Calculated properties

SrZnO2 (Pnma) by PBE → total magnetic moment per formula unit 0.00 μB
AlFe (Pnma) by PBEsol (remark: another spin order may be lower) → net magnetic moment 1.82 μB per formula unit